DFT results

Compound & Space group & Functional & Remark & Magnetic moment [Bohr magnetons per atom] \\
\hline
gold ruthenium molybdenum oxide (Au2RuMoO6) & Pm & r2SCAN & the magnetic order is undecided & 0.1 \\